At the DFT-r2SCAN level, KHgSbS₃ [C2/c] shows a unit cell volume of 1328 Å³ and a number of formula units Z of 8.
According to DFT-PBE, Tb₃IrNi₂Ga₈ [Immm] has a unit cell volume (28 atoms) of 494.2 Å³.
At the r2SCAN+rVV10 level, KBe₆I₁₃ [R-3] shows a unit cell volume (hexagonal axes, 60 atoms) of 2092 Å³ and a volume per atom of 34.86 Å³.
According to MS2, CaMg₂Bi₂ [P-3m1] has a unit cell volume of 149.0 Å³, a number of atoms in the cell of 5 and a volume per atom of 29.81 Å³.